According to HSE06, tetragonal SrSc2ZrO6 [P4/mmm, tetragonal] has a unit cell volume (10 atoms) of 125.0 Å³.
At the PET-OMAD-S (machine-learned potential) level, half-Heusler ScPdSb shows a unit cell volume (12 atoms) of 249.1 Å³ and a volume per atom of 20.76 Å³.
According to SevenNet-0 (machine-learned potential), orthorhombic ScCN2F [Cmcm, orthorhombic] has a unit cell volume (20 atoms) of 217.9 Å³ and a volume per atom of 10.90 Å³.
At the r2SCAN+rVV10 level, monoclinic Fe2Ni2PdAs4 [P2_1/m, monoclinic] shows a unit cell volume of 251.5 Å³ and a number of atoms in the cell of 18.